First-principles data

| crystal | space group | functional | cell volume [Å³] | number of formula units Z |
|---|---|---|---|---|
| CoPt₃Ni₂ | #12 | r2SCAN meta-GGA | 158.8 | 2 |
| Tl₂PtI₄ | #14 | r2SCAN+rVV10 | 496.7 | 2 |